Formula	Space group	System	Method	Remark	net spin moment [μ_B/atom]
Cu22 Yb6 Zn1	#71	-	r²SCAN	-	0.00
PbCrO4	I41/a	-	r²SCAN	-	0.00
Mg15 N24 Pb1 Ta8	#1	-	r2SCANh	-	0.00
BaAg2F6	C2/c	-	r²SCAN	-	0.00
Cd1 Ti2	#194	-	HSE06	-	0.71
Co1 Mo2 Ru3	#187	-	PBEsol	-	0.25
Mn2SnSe4	I-42m	on the lattice of Mn2GeSe4	r²SCAN	doubtful: it relaxed to a cell whose proportions differ from the given one's by over 8%	0.00
double perovskite La$_2$MgGeO$_6$	-	-	HSE06	-	0.00
Fe2 Ga2 S5	#164	uniaxial strain ε = +2.4% along [11$\bar{2}$0]	LDA	not the ground state	0.82
Ag1 Br6 Fr2 Yb1	#225	-	r2SCAN+rVV10	-	0.00
B20 CoSi	P213	-	r2SCAN+rVV10	-	0.00
Li1 Na1 Te1	#62	-	optB86b-vdW	-	0.00